{"compound": "ordered K0.5Li0.5ZnBr3", "space_group": "C2/c", "method": "r2SCAN+rVV10", "conventional cell volume [Å³]": 1224, "number of atoms in the cell": 40}
{"compound": "BaO6PbZr2", "space_group": "I-42m", "method": "MACE-MPA-0 (machine-learned potential)", "conventional cell volume (Z = 2) [Å³]": 300.1, "volume per atom [Å³]": 15.00}
{"compound": "MgNbO6Ta", "space_group": "P2_1/c", "method": "DFT (r2SCAN)", "conventional cell volume [Å³]": 408.6, "number of atoms in the cell": 36}
{"compound": "CrPt4", "space_group": "P-1", "method": "DFT (PBEsol)", "conventional cell volume [Å³]": 72.36, "number of formula units Z": 1}
{"compound": "Al3CeNi2", "space_group": "P6/mmm", "method": "BLYP", "conventional cell volume [Å³]": 102.1, "number of atoms in the cell": 6}
{"compound": "ordered CuGa0.5Al0.5Se0.5S1.5", "space_group": "P1", "method": "PET-OMat-S (machine-learned potential)", "conventional cell volume (8 atoms) [Å³]": 157.6, "volume per atom [Å³]": 19.71}
{"compound": "Cl6Cs2GePb", "space_group": "Fm-3m", "method": "DFT (r2SCAN)", "conventional cell volume [Å³]": 1309, "number of formula units Z": 4}
{"compound": "CuSi2V", "space_group": "C2", "method": "DFT (r2SCAN)", "conventional cell volume (24 atoms) [Å³]": 297.4}